Crystal; Space group; Theory; Hyperbolic window width [eV]; Average interband dielectric loss factor ε″ over the 800–2500 nm band
tetragonal AuTi₃Zn₂; P4/mmm, #123; r²SCAN; 0.00; 29
orthorhombic Al₆GaSc; Cmmm, #65; r²SCAN; 0.00; 66